Simulation summary

Calculations on the perovskite GdGaO3(100)/hexagonal LiO(11-20) interface with r2SCAN+rVV10 yield an ideal work of separation of 1.55 J/m², a shortest film–substrate distance of 1.81 Å and a potential step due to the interface dipole of 1.06 eV. Calculations on C22H12N6NiS4 (P-1) with r2SCAN+rVV10 yield a number of 3d electrons per nickel atom in filled states of 8.6, a centroid of the occupied Ni 3d PDOS (E_VBM = 0) of -2.19 eV, a number of 2p electrons per carbon atom in filled states of 2.5, a centroid of the occupied C 2p PDOS (E_VBM = 0) of -5.94 eV, a number of 2p electrons per nitrogen atom in filled states of 3.4 and a centroid of the occupied N 2p PDOS (E_VBM = 0) of -5.15 eV. Calculations on trigonal NaPtTeO6 (P-31c) with r2SCAN yield a worst-axis resistivity scaling figure of merit ρ0 × λ of 120 ×10⁻¹⁶ Ω m² and a spin polarization of the current of -100 %. Calculations on orthorhombic Hg2AlSbCl4 (Pbcn) with r2SCAN+rVV10 yield an energy above the convex hull of 0.0 meV atom⁻¹, a cohesive energy of 2.81 eV atom⁻¹, a density ρ of 4.97 g/cm^3 and a DFT+SOC formation energy of -1.154 eV atom⁻¹. Calculations on cubic TiC with LDA yield a B0 of 283 GPa. Measurements on it find a bulk modulus of 241 GPa (single crystal, 298 K). With r2SCAN, we obtain for Al as a dilute alloying solute in Ti2GaC MAX phase (remark: it replaces Ga) an enthalpy of dissolution per solute atom at saturation of 0.04 eV and a solute misfit volume of 0.0 Å³ per solute atom. With r2SCAN+D3(BJ), we obtain for C10H6N2Se2 (P-1) (remark: doubtful: two programs disagree under rVV10) a cell parameter a of 7.791 Å. With r2SCAN, we obtain for trigonal intermetallic Hf2LiNi3Al2 (P3m1) a density ρ of 8.486 g/cm^3, a nearest-neighbor distance averaged over all atoms of 2.494 Å, a cell parameter a of 4.114 Å, a unit-cell edge length c of 7.929 Å and a mean bond length between the Li site and its 11 nearest neighbours of 2.664 Å. With PBEsol, we obtain for cubic Laves phase ZrCo2 (+1.5% biaxial strain parallel to (001), zero out-of-plane strain) a lowest zone-center optical phonon frequency (negative if imaginary) of 102.0 1/cm. With HSE06 with spin–orbit coupling, we obtain for mobile electrons in tetragonal Ba2TeSe2 (I4/mmm) a Seebeck coefficient (1e+18 cm⁻³ doping, 300 K) of -491 μV K⁻¹, a Seebeck coefficient (1e+19 cm⁻³ doping, 300 K) of -296 μV K⁻¹, a Seebeck coefficient (1e+20 cm⁻³ doping, 300 K) of -124 μV K⁻¹ and a Seebeck coefficient (1e+21 cm⁻³ doping, 300 K) of -35 μV K⁻¹. With r2SCAN, we obtain for orthorhombic intermetallic HfRh6Al5 (Cmmm) a mean interband ε″ (800–2500 nm) of 26. With r2SCAN with spin–orbit coupling, we obtain for monoclinic calcium scandium telluride CaSc2Te4 (P2/m) (remark: The undoped crystal's own electrons and holes change the coefficient by 10 μV/K or more up to 10¹⁸ per cm³ at 300 K, up to 10¹⁹ at 600 K and up to 10²⁰ at 900 K, and the second set's often at heavier doping and lower temperature too. Those values hang on the gap, and on giving electrons and holes the same relaxation time. r2SCAN usually makes a gap too narrow. HSE06 gives these bands a gap of 0.54 eV) a ratio of electrical conductivity to relaxation time at 300 K without doping of 0.032 ×10¹⁸ per Ω m s, a ratio of electrical conductivity to relaxation time at 600 K without doping of 0.56 ×10¹⁸ per Ω m s and a ratio of electrical conductivity to relaxation time at 900 K without doping of 1.9 ×10¹⁸ per Ω m s. Calculations on SrPd3O4 (Pm-3n) with r2SCANh yield a net magnetization of 0.00 μB per atom. Calculations on orthorhombic Y3AgAu2Cu3In3 (Imm2) with r2SCAN yield an electronic DOS in a window of about ±0.4 eV centered on the Fermi energy of 0.357 states/eV per atom, a maximum zone-centre phonon frequency ω_max of the modelled cell of 175.3 1/cm and a formation energy referenced to the F-43m phases of YAgCuIn and YAuCuIn of -0.707 meV atom⁻¹. Calculations on L21 TiMnRh2 with r2SCAN with spin–orbit coupling yield an orbital moment per Ti atom (M ∥ a) of 0.003 Bohr magnetons, an orbital moment per Mn atom (M ∥ a) of 0.009 Bohr magnetons and an orbital moment per Rh atom (M ∥ a) of 0.019 Bohr magnetons. Calculations on triclinic C18H15ClN2O2S (P-1) with r2SCAN+rVV10 yield an energy offset between the first and second valence bands of 0.01 eV. With LDA, we obtain for tetragonal TiNb3C2N2 (I4/mmm) an electronic DOS in a window of about ±0.2 eV centered on the Fermi energy of 0.407 states/eV per atom. With r2SCAN, we obtain for hexagonal intermetallic SrMgPt (P-62m) a number of 5d electrons per platinum atom in filled states of 9.6 and a Pt 5d-band center vs. EF (occupied states) of -2.97 eV. Calculations on SrCuScSe3 (Cmcm) with r2SCAN yield a Bader partial charge averaged over Sr sites of 1.53 e, a Bader partial charge averaged over Cu sites of 0.31 e, a Bader partial charge averaged over Sc sites of 1.80 e and a Bader partial charge averaged over Se sites of -1.21 e. Calculations on YInTe3 (Ama2) with r2SCAN+rVV10 (remark: has imaginary modes) yield a largest imaginary phonon frequency of -9 1/cm, an upper limit of the phonon spectrum of 201 1/cm and a frequency of the uppermost LO branch as q → 0 of 201 1/cm. With a dielectric-dependent hybrid with spin–orbit coupling, we obtain for the junction between LaSc0.25In0.75O3 and Ba0.5Sr0.5HfO3 on a (001) Ba0.5Sr0.5HfO3 substrate (remark: this method failed a lab check: barrier for electrons) a band offset CBM(Ba0.5Sr0.5HfO3) − CBM(LaSc0.25In0.75O3) of 0.104 eV. Calculations on orthorhombic barium magnesium tin arsenide BaMgSnAs2 (Cmc21) with r2SCAN+rVV10 shifted to the HSE06 gap yield a calculated onset–gap separation (E_onset − E_gap) of 0.38 eV, a direct absorption onset at α = 10 μm⁻¹ of 2.34 eV, a direct optical absorption coefficient α at λ = 589 nm of 7.6 per μm and an ideal solar conversion efficiency of a 0.5 micron thick PV cell without phonon-assisted absorption of 21.4 %. Calculations on rhombohedral PuIBrF (R3m) with r2SCAN+rVV10 yield a V/N of 27.6 Å3/atom. Calculations on holes in the valence band of orthorhombic barium calcium magnesium antimonide BaCaMgSb2 (Cmc21) with r2SCAN with spin–orbit coupling (remark: The undoped crystal's own electrons and holes change the coefficient by 10 μV/K or more up to 10¹⁸ per cm³ at 600 K and up to 10¹⁹ at 900 K, and the second set's often at heavier doping and lower temperature too. Those values hang on the gap, and on giving electrons and holes the same relaxation time. r2SCAN usually makes a gap too narrow. HSE06 gives these bands a gap of 0.63 eV) yield a Seebeck coefficient (1e+18 cm⁻³ doping, 600 K) of 428 μV K⁻¹, a Seebeck coefficient (1e+19 cm⁻³ doping, 600 K) of 271 μV K⁻¹, a Seebeck coefficient (1e+20 cm⁻³ doping, 600 K) of 118 μV K⁻¹ and a Seebeck coefficient (1e+21 cm⁻³ doping, 600 K) of 45 μV K⁻¹. Calculations on holes in the valence band of triclinic bismuth magnesium oxide Bi4MgO8 (P-1) with r2SCAN with spin–orbit coupling (remark: The undoped crystal's own electrons and holes change the coefficient by 10 μV/K or more up to 10¹⁹ per cm³ at 900 K, and the second set's often at heavier doping and lower temperature too. Those values hang on the gap, and on giving electrons and holes the same relaxation time. r2SCAN usually makes a gap too narrow. HSE06 gives these bands a gap of 1.68 eV) yield a Seebeck coefficient (1e+18 cm⁻³ doping, 300 K) of 639 μV K⁻¹, a Seebeck coefficient (1e+19 cm⁻³ doping, 300 K) of 442 μV K⁻¹, a Seebeck coefficient (1e+20 cm⁻³ doping, 300 K) of 254 μV K⁻¹ and a Seebeck coefficient (1e+21 cm⁻³ doping, 300 K) of 102 μV K⁻¹. Calculations on SrCuHg2F8 (P-1) with r2SCAN yield a Cu local moment of 0.75 Bohr magnetons. Calculations on cubic intermetallic NbFeSn (F-43m) with r2SCAN yield a second-order elastic constant C11 of 234 GPa, a second-order elastic constant C12 of 78.7 GPa and a second-order elastic constant C44 of 71.5 GPa. With r2SCAN, we obtain for orthorhombic intermetallic YSc3Pt2 (Pmc21) a real dielectric function ε1(633 nm) of -0.42 and an ε″(633 nm) of 18. Calculations on orthorhombic ZnSbF7 (Imma) with r2SCAN (remark: without LO-TO splitting) yield a highest phonon wavenumber at q = 0 (without LO–TO splitting) of 710 1/cm. Calculations on rhombohedral intermetallic MgPd3In3 (R-3m) with r2SCAN yield a calculated band gap of 0.00 eV. With r2SCAN+rVV10, we obtain for GeO (P212121) a net magnetization of 0.00 μB per atom. Calculations on tetragonal intermetallic Pd5AlSn (P4/mmm) with r2SCAN yield a Drude plasma frequency of 5.50 eV, an rms Fermi velocity ⟨v_F²⟩^(1/2) of 8.00 ×10⁵ m/s, an interconnect figure of merit ρλ of 13.8 ×10⁻¹⁶ Ω m², a minimum plasma energy ħω_p of 5.43 eV, a largest principal value of ωp of 5.65 eV and a product of bulk resistivity and mean free path (ρ0λ) along the optimal axis of 12.2 ×10⁻¹⁶ Ω m².